First-principles data

| Crystal | Space group | Case | Theory | Electronic heat capacity coefficient γ [mJ/(mol K²)] |
|---|---|---|---|---|
| Rh6CuNiAl4 | I4/mmm | -0.75% biaxial strain in the (100) plane | PBEsol+DMFT | 30.01 |